DFT results

crystal  symmetry  theory  highest spin moment in any atom-centred sphere [μ_B]
CsAuUTe₃  Cmcm  r²SCAN+rVV10  2.19
Rb₂Ba₂IrO₆  C2/m  r2SCAN meta-GGA  1.19
V₄O₅F₇  P1  r²SCAN+U  0.78
V₂Pd₈Zn  C2/m  r2SCAN meta-GGA  1.54
Tl₃Ce₂BiSe₆  C2/m  r²SCAN+rVV10  1.02
TlAmSe₂  R-3m  r²SCAN+rVV10  6.03
LaCoP2  P4/nmm  r2SCAN meta-GGA  0.49
V3PdAg  I4mm  r2SCAN meta-GGA  1.55